According to r²SCAN with HSE06 band edges, a zirconium atom occupying an yttrium lattice site in X1-yttrium oxyorthosilicate (at (0.03, 0.13, 0.23) on a 4e lattice site) has a zero phonon line (hole capture at charge 0) of 5.20 eV, a relaxation energy (hole capture at charge 0) of 1.20 eV, a mean phonon energy (hole capture at charge 0) of 65 meV, a lower bound on the Huang Rhys factor (hole capture at charge 0) of 18.5, a classical barrier to nonradiative capture (hole capture at charge 0) of 3.36 eV and an emission peak if radiative (hole capture at charge 0) of 4.01 eV.